DFT results

compound; symmetry; functional; remark; result
rhombohedral Ti3Pd2Al2; R-3m, no. 166; r2SCAN meta-GGA; -; "elastic tensor component C11 248 GPa; elastic tensor component C12 99.4 GPa; elastic tensor component C13 72.5 GPa; elastic tensor component C33 207 GPa; elastic tensor component C44 32.6 GPa; elastic tensor component C14 39.0 GPa"
orthorhombic Nb3V2W3; Immm, no. 71; r2SCAN meta-GGA; -; atomic volume 16.0 A^3/atom
trigonal RuGe8Te2; P-3m1, no. 164; r2SCAN meta-GGA; -; K_0 74 GPa
orthorhombic RbPrNb2O7; Imma, no. 74; r2SCAN meta-GGA; -; "density of states effective mass for electrons 1.5 mₑ; effective density of states in the conduction band at 300 K 4.6e+19 cm^-3; energy difference between the first and second conduction bands 0.03 eV; effective mass of a hole (m*_h) 6.4 mₑ; density of states effective mass of holes 14 mₑ; 300 K effective density of valence-band states N_V 1.2e+21 cm^-3"
orthorhombic NaCdP; Pnma, no. 62; r2SCAN meta-GGA; -; "slope of E_g versus pressure 72.9 meV/GPa; theoretical band gap volume deformation potential -3.62 eV; theoretical V(∂E_g^dir/∂V) -3.62 eV; bulk modulus B 49.6 GPa"
P63/mmc Hf(0001) on I-42m Cu2CdSiTe4(103); -; r²SCAN+rVV10 with HSE06 band edges; this method failed a lab check: a barrier's change between two metals on one substrate; "n-type SBH 0.708 eV; p-type SBH 0.432 eV"
Na4Y3BiO8; R-3m; r2SCAN meta-GGA; -; splitting of the top two valence bands 1.32 eV
trigonal Ga5Al3N7P; P3m1, no. 156; SevenNet-0 (machine-learned potential); -; K_0 156 GPa